{"formula": "K2CuBr4", "sg": "P4/mmm, no. 123", "case": "same cell size and shape as K2PdBr4", "xc": "DFT-PBEsol", "spin polarization ratio near the Fermi energy [%]": 12.35}